DFT results

With r2SCAN+rVV10, we obtain for Sn-119 Moessbauer spectrometry of Ag1 Bi1 Sn2 Te4 (space group P2/m) a mean isomer shift δ with respect to CaSnO3 or SnO2 of 3.38 mm/s.
With r2SCAN+rVV10, we obtain for the 119Sn Mössbauer spectrum of MnSn3Se4 (space group Cmmm) a mean isomer shift δ with respect to CaSnO3 or SnO2 of 3.73 mm/s.